Computed values

- WTaB2 [C2]: DFT (r2SCAN) volume of the conventional unit cell (8 atoms) 86.05 Å³
- Ga2Ni3Fe3 [Pmmm]: DFT (r2SCAN) volume of the conventional unit cell 94.16 Å³, number of formula units Z 1